Computed values

Zn6HfO8 (Fm-3m) / MACE-MPA-0 (machine-learned potential) / unit-cell volume: 670.1 Å³ / number of formula units Z: 4
YAu2Zn5 (No. 71) / GGA-PBEsol / unit-cell volume: 275.9 Å³ / number of atoms in the cell: 16
InGaAl3As5 (No. 44) / r²SCAN+rVV10 / unit-cell volume (20 atoms): 473.4 Å³
B2 AuMg / GGA-PBEsol / unit-cell volume (2 atoms): 34.97 Å³ / volume per atom: 17.48 Å³
lawrencite (iron dichloride) (No. 166) / HSE06+D3 (remark: D3 may have made this false) / unit-cell volume (hexagonal axes): 188.9 Å³ / number of formula units Z: 3
sodium nitrite (No. 44) / DFT-LDA / unit-cell volume: 97.00 Å³ / number of atoms in the cell: 8 / volume per atom: 12.13 Å³
Ru2Co2PdNi3 (No. 25) / PET-OMat-S (machine-learned potential) / unit-cell volume (Z = 1): 98.21 Å³
LiBeAs (No. 129) / rSCAN / unit-cell volume (6 atoms): 87.05 Å³ / volume per atom: 14.51 Å³
Sr2YBiO6 (No. 225) / r²SCAN / unit-cell volume (40 atoms): 612.0 Å³
hcp Pd (P63/mmc) / EAM (force field) / unit-cell volume: 29.39 Å³ / number of atoms in the cell: 2
hexagonal plutonium(III) hydride (No. 194) / r²SCAN / unit-cell volume (8 atoms): 82.88 Å³
PaMnFeP2 (No. 119) / r²SCAN / unit-cell volume (10 atoms): 139.8 Å³ / volume per atom: 13.98 Å³
CsAgO (No. 187) / r²SCAN / unit-cell volume: 243.7 Å³ / number of formula units Z: 3
HfWO5 (No. 6) / GGA-PBEsol / unit-cell volume (7 atoms): 95.26 Å³ / volume per atom: 13.61 Å³
Ti2PtRhCu2Al2 (P-4m2) / SCAN / unit-cell volume (8 atoms): 110.1 Å³
Ca2AlF8 (No. 12) / r²SCAN / unit-cell volume: 277.6 Å³ / number of formula units Z: 2
LaAcAl2O6 (No. 123) / HSE / unit-cell volume: 110.9 Å³ / number of formula units Z: 1 / volume per atom: 11.09 Å³
cadmium silicon diphosphide (No. 122) / r²SCAN / unit-cell volume: 339.8 Å³ / number of atoms in the cell: 16 / volume per atom: 21.24 Å³
Li2MgHgSb2 (No. 115) / GGA-PBEsol / unit-cell volume (6 atoms): 145.1 Å³
Fe3As (No. 223) / MACE-MPA-0 (machine-learned potential) / unit-cell volume (8 atoms): 97.20 Å³
Mn3Ni9Cd8In (No. 6) / r²SCAN / unit-cell volume (21 atoms): 349.0 Å³ / volume per atom: 16.62 Å³
CoNiGeSi (No. 25) / PET-OMat-S (machine-learned potential) / unit-cell volume (Z = 1): 49.05 Å³
ScBiSb2Se2Te4 (Pm) / rVV10 / unit-cell volume: 319.1 Å³ / number of atoms in the cell: 10
V4ZnAlN2 (No. 187) / DFT-LDA / unit-cell volume (8 atoms): 89.10 Å³